r2SCAN gives Li2O3Pt in C2/m, #12 a molar heat capacity at constant volume at 50 K of 11.4 J/(mol K), a molar heat capacity at constant volume at 100 K of 38.4 J/(mol K), a molar heat capacity at constant volume at 200 K of 87.6 J/(mol K), a molar heat capacity at constant volume at 298 K of 114.0 J/(mol K), a molar heat capacity at constant volume at 600 K of 139.2 J/(mol K) and a molar heat capacity at constant volume at 1000 K of 145.8 J/(mol K). r2SCAN predicts that BaEu2O5Zn in Pnma, #62 has a molar heat capacity at constant volume at 50 K of 45.0 J/(mol K), a molar heat capacity at constant volume at 100 K of 103.5 J/(mol K), a molar heat capacity at constant volume at 200 K of 168.3 J/(mol K), a molar heat capacity at constant volume at 298 K of 194.4 J/(mol K), a molar heat capacity at constant volume at 600 K of 216.0 J/(mol K) and a molar heat capacity at constant volume at 1000 K of 221.4 J/(mol K). r2SCAN predicts that CuMnS4Sb in Imma, #74 has a molar heat capacity at constant volume at 50 K of 43.4 J/(mol K), a molar heat capacity at constant volume at 100 K of 100.8 J/(mol K), a molar heat capacity at constant volume at 200 K of 148.4 J/(mol K), a molar heat capacity at constant volume at 298 K of 161.7 J/(mol K), a molar heat capacity at constant volume at 600 K of 171.5 J/(mol K) and a molar heat capacity at constant volume at 1000 K of 173.6 J/(mol K). r2SCAN predicts that Ba3GaN3 in P63/m has a molar heat capacity at constant volume at 50 K of 55.3 J/(mol K), a molar heat capacity at constant volume at 100 K of 98.0 J/(mol K), a molar heat capacity at constant volume at 200 K of 137.2 J/(mol K), a molar heat capacity at constant volume at 298 K of 154.0 J/(mol K), a molar heat capacity at constant volume at 600 K of 168.7 J/(mol K) and a molar heat capacity at constant volume at 1000 K of 172.2 J/(mol K). r2SCAN+U gives Ag2CuMnO4 in P2/m, #10 a molar heat capacity at constant volume at 50 K of 34.4 J/(mol K), a molar heat capacity at constant volume at 100 K of 73.6 J/(mol K), a molar heat capacity at constant volume at 200 K of 128.8 J/(mol K), a molar heat capacity at constant volume at 298 K of 158.4 J/(mol K), a molar heat capacity at constant volume at 600 K of 187.2 J/(mol K) and a molar heat capacity at constant volume at 1000 K of 195.2 J/(mol K). r2SCAN gives Bi4Ir2O11 in P-1, #2 a molar heat capacity at constant volume at 50 K of 82 J/(mol K), a molar heat capacity at constant volume at 100 K of 165 J/(mol K), a molar heat capacity at constant volume at 200 K of 282 J/(mol K), a molar heat capacity at constant volume at 298 K of 342 J/(mol K), a molar heat capacity at constant volume at 600 K of 400 J/(mol K) and a molar heat capacity at constant volume at 1000 K of 415 J/(mol K). r2SCAN gives BaGeO6Te in P-6c2, #188 a molar heat capacity at constant volume at 50 K of 29.7 J/(mol K), a molar heat capacity at constant volume at 100 K of 67.5 J/(mol K), a molar heat capacity at constant volume at 200 K of 126.9 J/(mol K), a molar heat capacity at constant volume at 298 K of 163.8 J/(mol K), a molar heat capacity at constant volume at 600 K of 205.2 J/(mol K) and a molar heat capacity at constant volume at 1000 K of 216.9 J/(mol K). r2SCAN gives Ag2O4Se in Fddd, #70 a molar heat capacity at constant volume at 50 K of 56.7 J/(mol K), a molar heat capacity at constant volume at 100 K of 88.9 J/(mol K), a molar heat capacity at constant volume at 200 K of 121.8 J/(mol K), a molar heat capacity at constant volume at 298 K of 140.0 J/(mol K), a molar heat capacity at constant volume at 600 K of 162.4 J/(mol K) and a molar heat capacity at constant volume at 1000 K of 170.1 J/(mol K). r2SCAN predicts that BiB2O4F in P32 has a molar heat capacity at constant volume at 50 K of 22.4 J/(mol K), a molar heat capacity at constant volume at 100 K of 48.0 J/(mol K), a molar heat capacity at constant volume at 200 K of 87.2 J/(mol K), a molar heat capacity at constant volume at 298 K of 118.4 J/(mol K), a molar heat capacity at constant volume at 600 K of 168.0 J/(mol K) and a molar heat capacity at constant volume at 1000 K of 186.4 J/(mol K). r2SCAN predicts that α-Zr in P63/mmc has a molar heat capacity at constant volume at 50 K of 9.4 J/(mol K), a molar heat capacity at constant volume at 100 K of 18.5 J/(mol K), a molar heat capacity at constant volume at 200 K of 23.0 J/(mol K), a molar heat capacity at constant volume at 298 K of 24.1 J/(mol K), a molar heat capacity at constant volume at 600 K of 24.7 J/(mol K) and a molar heat capacity at constant volume at 1000 K of 24.9 J/(mol K). When Zr (P63/mmc) is measured, the heat capacity is 25.2 J/(mol K) (α, 300 K). r2SCAN predicts that Ca4Cl6O in P63mc, #186 has a molar heat capacity at constant volume at 50 K of 73 J/(mol K), a molar heat capacity at constant volume at 100 K of 165 J/(mol K), a molar heat capacity at constant volume at 200 K of 233 J/(mol K), a molar heat capacity at constant volume at 298 K of 254 J/(mol K), a molar heat capacity at constant volume at 600 K of 268 J/(mol K) and a molar heat capacity at constant volume at 1000 K of 273 J/(mol K). r2SCAN+U gives BaCaMn2O5 in P4/mmm a molar heat capacity at constant volume at 50 K of 22.5 J/(mol K), a molar heat capacity at constant volume at 100 K of 74.7 J/(mol K), a molar heat capacity at constant volume at 200 K of 148.5 J/(mol K), a molar heat capacity at constant volume at 298 K of 181.8 J/(mol K), a molar heat capacity at constant volume at 600 K of 211.5 J/(mol K) and a molar heat capacity at constant volume at 1000 K of 219.6 J/(mol K). r2SCAN+U predicts that NiO8V3Zn2 in C2, #5 has a molar heat capacity at constant volume at 50 K of 28 J/(mol K), a molar heat capacity at constant volume at 100 K of 94 J/(mol K), a molar heat capacity at constant volume at 200 K of 206 J/(mol K), a molar heat capacity at constant volume at 298 K of 266 J/(mol K), a molar heat capacity at constant volume at 600 K of 323 J/(mol K) and a molar heat capacity at constant volume at 1000 K of 340 J/(mol K). r2SCAN gives CuLa3O6 in P2/m, #10 a molar heat capacity at constant volume at 50 K of 38 J/(mol K), a molar heat capacity at constant volume at 100 K of 97 J/(mol K), a molar heat capacity at constant volume at 200 K of 172 J/(mol K), a molar heat capacity at constant volume at 298 K of 206 J/(mol K), a molar heat capacity at constant volume at 600 K of 237 J/(mol K) and a molar heat capacity at constant volume at 1000 K of 245 J/(mol K). r2SCAN+U gives Mg(VO)2(PO4)2 in C2/m a molar heat capacity at constant volume at 50 K of 26 J/(mol K), a molar heat capacity at constant volume at 100 K of 86 J/(mol K), a molar heat capacity at constant volume at 200 K of 183 J/(mol K), a molar heat capacity at constant volume at 298 K of 242 J/(mol K), a molar heat capacity at constant volume at 600 K of 324 J/(mol K) and a molar heat capacity at constant volume at 1000 K of 354 J/(mol K). r2SCAN+U+rVV10 predicts that W2OF8 in P1 has a molar heat capacity at constant volume at 50 K of 57 J/(mol K), a molar heat capacity at constant volume at 100 K of 117 J/(mol K), a molar heat capacity at constant volume at 200 K of 184 J/(mol K), a molar heat capacity at constant volume at 298 K of 219 J/(mol K), a molar heat capacity at constant volume at 600 K of 256 J/(mol K) and a molar heat capacity at constant volume at 1000 K of 267 J/(mol K).